First-principles data

## double perovskite Ba$_2$MgO$_6$Te
HSE06 hybrid DFT results
mean atomic volume: 13.4 Å³/atom

## rhombohedral CNNaO [R3m]
AM05 results
calculated E$_g$ (direct): 4.721 eV

## tetragonal Cl$_{12}$SrTa$_2$ [I$\bar{4}$2d]
HSE06 hybrid DFT results
calculated band gap E$_g$: 4.02 eV

## tetragonal AsPt$_5$Zn [P4/mmm]
r2SCAN, from the optical spectrum results
intraband plasma frequency: 4.31 eV

## tetragonal CVW [I$\bar{4}$m2]
GGA-PBEsol results
theoretical density: 11.75 g/cm³
⟨d$_{NN}$⟩: 2.003 Å
lattice constant a: 4.165 Å
lattice parameter c: 8.039 Å
average distance from the V site to its 3 nearest neighbors: 2.057 Å

## trigonal GeSi$_2$ [P3m1]
DFT-LDA results
lowest zone-centre optic mode frequency (negative when imaginary): 76.19 cm-1

## orthorhombic Co$_3$La$_2$ [Cmce], double counting: fixed, kelvin: 600
PBEsol+DMFT at 600 K with a fixed double counting, paramagnetic results
energy gap from paramagnetic DMFT: 0.0 eV
DFT+DMFT mass enhancement factor: 2.1
γ$_{DMFT}$ per f.u.: 60.8 mJ/(mol K²)
maximum persistent local magnetic moment along one axis in the paramagnetic state (DMFT): 0.6 μB
maximum instantaneous local moment along a single axis (DMFT): 1.57 μB

## monoclinic N$_2$OSiZr [Cc], using the GeSiN$_2$O cell parameters
r2SCAN meta-GGA results
reciprocal of the direction-averaged inverse hole effective mass: 1.154 m0

## cubic perovskite BaO$_3$Pb
r2SCAN with spin-orbit coupling results
electronic band gap (r2SCAN meta-GGA, SOC included): 0.00 eV

## zinc-blende AlP
GGA-PBEsol results
reciprocal of the direction-averaged inverse hole effective mass: 0.342 m0
modulus of rigidity (Hill average): 45.99 GPa
aggregate Young's modulus Y (VRH): 117.3 GPa
C$_{11}$: 128.3 GPa
C$_{12}$: 66.15 GPa

## trigonal Ba$_3$In$_2$O$_9$U [P$\bar{3}$m1]
HSE06 hybrid DFT results
calculated minimum direct band gap: 3.26 eV

## monoclinic Br$_2$CaINa [C2/m]
r2SCAN+rVV10 results
theoretical density: 3.41 g/cm³
energy above the lowest-energy combination of other phases: 22 meV atom⁻¹
cohesive energy per atom: 3.50 eV atom⁻¹

## hexagonal LaMgPt [P$\bar{6}$2m]
r2SCAN meta-GGA results
mean atomic volume: 23.5 Å³/atom

## cubic LuRhZn$_2$ [Fm$\bar{3}$m]
r2SCAN+rVV10 results
enthalpy of formation: -0.46 eV atom⁻¹

## trigonal ordered Ge$_{0.25}$Si$_{0.75}$ [P3m1], -0.5% [0001] uniaxial strain
GFN1-xTB (tight binding) results
reciprocal of the direction-averaged inverse hole effective mass: 0.317 m0
strain energy E$_s$: 0.261 meV atom⁻¹
uniaxial normal stress (compression negative): -0.750 GPa

## Lu7Y2Pd6Cu [C2/m]
a learned potential, on a structure that the potential relaxed and DFT didn't results
mean atomic volume of the structure optimised with a machine-learned potential and not with DFT: 22.06 Å³/atom
E$_f$ (MLIP energy and geometry, not DFT-relaxed): -0.750 eV atom⁻¹
ML-potential decomposition energy (negative if stable, structure relaxed by the potential and not by DFT): 18 meV atom⁻¹